We ran r2SCAN on TaPaLi₂O₆ (P2₁/c, monoclinic) and found that its mean net atomic charge of Li from Bader analysis is 0.91 e, its mean net atomic charge of Pa from Bader analysis is 3.00 e, its mean net atomic charge of Ta from Bader analysis is 3.05 e and its mean net atomic charge of O from Bader analysis is -1.31 e.
When CoPd₂Ti (P4/mmm, tetragonal) is calculated with SCAN+rVV10, the magnetization M is 0.2 Bohr magnetons per atom.
We ran r2SCAN on Ru₃Zr₂Si₄ (C2/c, monoclinic) and found that its ΔH_f is -0.9 eV atom⁻¹.
When electrons in Mg2Sn2AsP3 (C2) is calculated with r2SCAN+SOC, the maximum power factor per unit relaxation time (PF/τ) at 300 K is 22 ×10¹⁰ W/(m K² s), the maximum power factor per unit relaxation time (PF/τ) at 600 K is 64 ×10¹⁰ W/(m K² s) and the maximum power factor per unit relaxation time (PF/τ) at 900 K is 98 ×10¹⁰ W/(m K² s).
When an isolated sheet of CdI₂ (cadmium diiodide) is calculated with HISS, the computed widest band gap in the vicinity of the Fermi level is 3.831 eV and the computed energy gap between occupied and unoccupied states is 3.831 eV.
When ZnCs₂Ge₂O₆ (C222₁, orthorhombic) is calculated with r2SCAN, the E_hull is 0.0 meV atom⁻¹, the E_coh is 4.41 eV atom⁻¹ and the crystallographic density D_x is 4.95 g cm⁻³.
We ran r2SCAN on KNaCa2W2Re2O16 (P2) and found that its crystallographic density D_x is 5.66 g cm⁻³, its formation energy with respect to competing phases is 19 meV atom⁻¹ and its E_coh is 5.87 eV atom⁻¹.
When cubic Laves phase Al₂Gd is calculated with time-dependent r2SCAN, the position of the main maximum of −Im(1/ε) in TD-DFT is 14.8 eV.
When SrHBr (strontium hydride bromide) (P4/nmm, tetragonal) is calculated with HSE06, the computed energy band gap is 4.9 eV.
When MoY₆O₁₂ (R-3, rhombohedral) (strained +4.5% in shear between [11-20] and [1-100]) is calculated with PBEsol (remark: without LO-TO splitting), the highest optical phonon frequency at Γ is 751 cm⁻¹.
When CaGe₃Se₄ (Pm, monoclinic) is calculated with r2SCAN+rVV10, the conduction-band effective mass at 6° from the a axis is 0.35 m0, the electron m* (∥ b) is 0.41 m0 and the effective electron mass at 6° to the ab-plane normal is 0.65 m0.
When Zn₃AuNi (P2₁/m, monoclinic) is calculated with r2SCAN, the free-carrier plasma frequency is 6.04 eV, the rms electron group velocity at E_F is 8.32 ×10⁵ m/s, the ρ_0λ product is 11.7 ×10⁻¹⁶ Ω m², the ω_p,min is 5.00 eV, the maximum plasma energy ħω_p is 6.79 eV and the ρλ product along the best axis is 9.76 ×10⁻¹⁶ Ω m².
When MnCe₂BaS₅ (I4/mcm, tetragonal) is calculated with r2SCAN and PBEsol+U, the static dielectric constant ε_0 is 22.
When V₂Ti₂C₃ (I4/mmm, tetragonal) is calculated with PET-OMat-S (machine-learned potential), the lowest optical phonon frequency at Γ (imaginary shown as negative) is 227.0 cm⁻¹.
When MoReS4 (P-3m1) (at 0.5 GPa) is calculated with r2SCAN+D3(BJ), the unit-cell edge length a is 3.182 angstrom, the unit-cell edge length c is 24.07 angstrom, the crystallographic density D_x is 6.460 g cm⁻³, the avg. NN distance r_NN is 2.393 angstrom, the min. Re–1NN distance is 2.376 angstrom and the longest center-to-vertex distance in the Re coordination polyhedron is 2.394 angstrom.
When RbHoSnBr6 (P312) is calculated with r2SCAN+rVV10, the ΔH_f is -1.7 eV atom⁻¹.
When Fe₇Ca₂O₁₁ (C2/m, monoclinic) is calculated with r2SCAN+U, the principal EFG component V_zz at the Ca site is 2.73 ×10²¹ V/m², the η of the EFG at Ca is 0.36, the abs(C_Q) for Ca is 2.69 MHz and the max. NQR freq. (Ca) is 0.569 MHz.
When an Al atom occupying a Zn lattice site in Zn₃Mg₂SeS₄ (I-4m2, tetragonal) (2a (0, 0, 0), allowed μ_i giving the lowest defect ΔH_f) is calculated with r2SCAN with HSE06 band edges, the E_f(q = +1, E_F = E_VBM) is -2.22 eV, the E_f(q = 0, E_F = E_VBM) is 1.26 eV and the E_f(q = -1, E_F = E_VBM) is 5.28 eV.
We ran r2SCAN on Y2RhGe (P21/m) and found that its n(Y 4d) per atom summed over filled states is 1.9, its centroid of the occupied Y 4d PDOS (E_F = 0) is -1.92 eV, its n(Rh 4d) per atom summed over filled states is 8.4, its centroid of the occupied Rh 4d PDOS (E_F = 0) is -2.28 eV, its n(Ge 4s) per atom summed over filled states is 1.4 and its centroid of the occupied Ge 4s PDOS (E_F = 0) is -8.59 eV.
When CdBe4Te5 (I-4m2) is calculated with HSE06, the computed E_g^dir is 2.52 eV and the computed fundamental gap including spin–orbit effects is 2.25 eV.
We ran r2SCAN with HSE06 band edges on a Co atom occupying a Ga lattice site in ZnInGaO₄ (IGZO) (R3m, rhombohedral) and found that its number of unpaired electrons (q = +2) is 4, its number of unpaired electrons (q = +1) is 3 and its number of unpaired electrons (q = -1) is 3.
We ran r2SCAN+U on Cr₃ZnNa₄O₈ (R-3m, rhombohedral) and found that its ΔH_f is -2.1 eV atom⁻¹.
We ran r2SCAN with HSE06 band edges on a K atom occupying a Ba lattice site in Sc₄Ba₃O₉ (R-3m, rhombohedral) (6c site at fractional coordinates (0, 0, 0.42), growth optimized for forming this defect) (remark: further charges may be stable) and found that its E_f(q = +1, E_F = E_VBM) is 1.37 eV and its E_f(q = -1, E_F = E_VBM) is 1.77 eV.
When Pt₂RaS₄ (P2₁/m, monoclinic) is calculated with r2SCAN shifted to the HSE06 gap, the computed offset of the absorption onset above the band gap is 0.16 eV, the direct absorption onset at α = 10 μm⁻¹ is 2.84 eV, the direct absorption coefficient at 589 nm is 0.00 per μm and the ideal solar cell efficiency η (thickness L = 0.5 μm, direct absorption) is 14.8 %.
When Al₄InCuS₈ (R3m, rhombohedral) is calculated with r2SCAN, the u_rms,∥c(Cu, 298 K) is 0.111 angstrom, the r.m.s. amplitude of thermal vibration of Cu transverse to the c-axis at T = 298 K is 0.103 angstrom, the u_rms,∥c(In, 298 K) is 0.074 angstrom, the r.m.s. amplitude of thermal vibration of In transverse to the c-axis at T = 298 K is 0.097 angstrom, the u_rms,∥c(Al, 298 K) is 0.092 angstrom and the r.m.s. amplitude of thermal vibration of Al transverse to the c-axis at T = 298 K is 0.087 angstrom.
When brookite (titanium(IV) oxide) (under uniaxial strain of -1.6% in the [001] direction) is calculated with r2SCAN+D3(BJ)-ATM, the static dielectric constant ε_0 is 58. Experiment gives unstrained TiO2 (brookite, Pbca) a static permittivity of 80 (natural mineral sample).
When N vacancy in Li3AlN2 (Ia-3) (site 8a at 0 0 0) is calculated with r2SCAN with HSE06 band edges, the number of unpaired electrons (q = +3) is 0.00, the number of unpaired electrons (q = +2) is 1, the number of unpaired electrons (q = +1) is 0.00 and the number of unpaired electrons (q = 0) is 1.
When Mg₇MnO₁₆ (R-3, rhombohedral) is calculated with r2SCAN, the shear modulus G is 87 GPa and the E is 216 GPa.
When V₂GeC MAX phase is calculated with r2SCAN, the energy below which phonons contribute half of the electrical resistivity at 77 K is 19 meV.
We ran r2SCAN+rVV10 on C₁₈H₁₃NO (C2/c, monoclinic) and found that its volume per atom is 9 Å³ per atom.
We ran PBEsol on Fe₄Re (I4/mmm, tetragonal) and found that its volume per atom is 12 Å³ per atom.
When a random substitutional alloy of PdTe₀.₇₅Bi₀.₂₅ (P6₃/mmc, hexagonal) is calculated with r2SCAN, the ΔH_f is -0.4 eV atom⁻¹.